First-principles data

Task: estimate the EAM (force field) result for Ag$_5$Au$_2$ [#12].
Answer: unit cell volume 238.1 Å³ and number of formula units Z 2

Q: What does GFN1-xTB (tight binding) give for InAl$_2$As$_3$ [#119] (remark: doubtful: it relaxed to a cell whose proportions differ from the given one's by over 8%)?
A: The unit cell volume (12 atoms) is 275.5 Å³.

Task: estimate the r2SCAN+SOC result for Ta$_4$Nb$_4$NiPd$_3$ [#107].
Answer: unit cell volume (Z = 2) 397.4 Å³

Q: What does PBEsol give for Hg$_8$SSe$_3$Te$_4$ [#12]?
A: The unit cell volume is 786.6 Å³, the number of formula units Z is 2 and the volume per atom is 24.58 Å³.

Task: estimate the SevenNet-l3i5+D3(BJ) (machine-learned potential) result for Sb$_2$TeSe$_4$ [#12].
Answer: unit cell volume 440.9 Å³, number of atoms in the cell 14 and volume per atom 31.49 Å³

Task: estimate the r2SCAN result for Ta$_{12}$Os$_8$C$_{11}$ [#147].
Answer: unit cell volume (Z = 3) 1130 Å³

Q: What does r2SCAN give for CaCu5-type YFe$_5$?
A: The unit cell volume is 89.64 Å³, the number of atoms in the cell is 6 and the volume per atom is 14.94 Å³.

Task: estimate the r2SCAN+rVV10 result for CdGaPS [R3m].
Answer: unit cell volume (hexagonal axes, Z = 3) 267.0 Å³

Q: What does LDA give for smithsonite (ZnCO3) [R-3c]?
A: The unit cell volume (hexagonal axes) is 270.8 Å³, the number of atoms in the cell is 30 and the volume per atom is 9.028 Å³.

Task: estimate the r2SCAN result for SrZrN2 [R-3m].
Answer: unit cell volume (hexagonal axes, Z = 3) 174.8 Å³

Task: estimate the r2SCAN result for In$_4$P$_3$N [#215].
Answer: unit cell volume 182.9 Å³ and number of atoms in the cell 8

Task: estimate the r2SCAN result for NaSrCaAu$_2$ [#136].
Answer: unit cell volume (20 atoms) 554.8 Å³

Q: What does HISS give for IrNiCu [#107]?
A: The unit cell volume is 72.99 Å³, the number of formula units Z is 2 and the volume per atom is 12.16 Å³.

Q: What does r2SCAN give for SrZnGe [#194]?
A: The unit cell volume (Z = 2) is 146.6 Å³.

Q: What does MACE-MPA-0 (machine-learned potential) give for FeAuF6 [R-3]?
A: The unit cell volume (hexagonal axes) is 367.5 Å³, the number of formula units Z is 3 and the volume per atom is 15.31 Å³.

Task: estimate the OFR2 result for WMoIrRh [Pmmm].
Answer: unit cell volume (4 atoms) 58.26 Å³

Task: estimate the r2SCAN result for Cs$_2$AgNbTe$_4$ [#70].
Answer: unit cell volume (Z = 8) 2705 Å³

Q: What does r2SCAN+U give for perovskite-type CdVO$_3$?
A: The unit cell volume is 213.4 Å³ and the number of atoms in the cell is 20.

Q: What does PET-OMat-S (machine-learned potential) give for Al4AsSb2P [Pm]?
A: The unit cell volume is 208.3 Å³ and the number of formula units Z is 1.

Q: What does r2SCAN+D3(BJ) give for Fe2STe [P4mm]?
A: The unit cell volume is 74.39 Å³ and the number of formula units Z is 1.

Task: estimate the PBEsol result for YPdAuIn [#216].
Answer: unit cell volume 313.1 Å³, number of formula units Z 4 and volume per atom 19.57 Å³

Q: What does r2SCAN give for YMnGa [#74]?
A: The unit cell volume (12 atoms) is 234.8 Å³.

Q: What does PET-OMat-S (machine-learned potential) give for YInGa$_2$N$_4$ [#82]?
A: The unit cell volume (Z = 2) is 228.3 Å³.

Task: estimate the MACE-MPA-0 (machine-learned potential) result for Mn$_6$IrNi [#187].
Answer: unit cell volume (Z = 1) 92.35 Å³

Task: estimate the PBEsol result for thallium gallium ditelluride [#140].
Answer: unit cell volume 468.8 Å³ and number of formula units Z 4

Task: estimate the r2SCAN+rVV10 result for Ge5Sb2Te8 [P-3m1].
Answer: unit cell volume 425.7 Å³, number of formula units Z 1 and volume per atom 28.38 Å³

Q: What does r2SCAN give for Mg$_2$ZrSn [#123]?
A: The unit cell volume is 84.92 Å³, the number of atoms in the cell is 4 and the volume per atom is 21.23 Å³.

Task: estimate the MACE-MPA-0 (machine-learned potential) result for PdSeS [#14] (remark: doubtful: it relaxed to a cell whose proportions differ from the given one's by over 8%).
Answer: unit cell volume (Z = 4) 280.7 Å³

Q: What does SevenNet-l3i5 (machine-learned potential) give for SrRh$_2$Zn [#166]?
A: The unit cell volume (hexagonal axes, Z = 3) is 268.8 Å³ and the volume per atom is 22.40 Å³.

Q: What does GFN1-xTB (tight binding) give for Si$_4$Ge$_3$C [#156]?
A: The unit cell volume is 159.9 Å³, the number of atoms in the cell is 8 and the volume per atom is 19.99 Å³.

Task: estimate the r2SCAN result for Ni$_4$CuZn$_7$ [#2].
Answer: unit cell volume 145.3 Å³ and number of atoms in the cell 12

Task: estimate the HSEsol result for wurtzite beryllium selenide.
Answer: unit cell volume (Z = 2) 67.08 Å³